Calculated properties

crystal & space group & case & theory & lowest optical phonon at the zone centre (negative if imaginary) [cm⁻¹] \\
\hline
rhombohedral ordered ZrGa0.5Al1.5 & R-3m, rhombohedral & - & PET-MAD-S 1.6 (machine-learned potential) & 123.4 \\
trigonal In3Ga3P4Sb2 & P3m1, trigonal & +3% shear deformation between [11-20] and [1-100] & PET-OMat-S (machine-learned potential) & 27.12 \\
MnPdNi2 & P4/mmm & - & DFT-PBEsol & 172.6 \\
tetragonal Mn2IrGe & P4/mmm, tetragonal & - & PET-OMat-S (machine-learned potential) & 125.3 \\
rhombohedral Ba3SiS4O & R3m, rhombohedral & - & MACE-MPA-0 (machine-learned potential) & 29.44 \\
tetragonal Ca3BeN2O & P4/mmm, tetragonal & - & DFT-PBEsol & 126.0 \\
trigonal NaInSnF6 & P312, trigonal & +0.5% biaxial strain parallel to (0001) & DFT-HSE06 & 47.68 \\
orthorhombic Ca3YLu2Ni6 & Cmmm, orthorhombic & keeping the Ca3YLu2Rh6 lattice & DFT-r2SCAN & 60.54 \\